Calculated properties

rev-vdW-DF2 predicts that AlBNAs (space group R3m) has a unit cell volume (hexagonal axes, Z = 6) of 308.4 Å³.
HSE12s gives Ta10CuPd (space group P-1) a cell volume V (Z = 1) of 208.7 Å³.
rVV10 gives C4H6N4O3S2 (space group P-1) a cell volume of 402.0 Å³ and a number of formula units Z of 2.
r2SCAN+U gives CuV2O6 (space group P-1) a unit cell volume of 110.5 Å³, a number of formula units Z of 1 and a volume per atom of 12.28 Å³.